First-principles data

With DFT-LDA, we obtain for PtB$_3$ (P$\bar{6}$m2) a unit cell volume of 34.56 Å³ and a number of atoms in the cell of 4.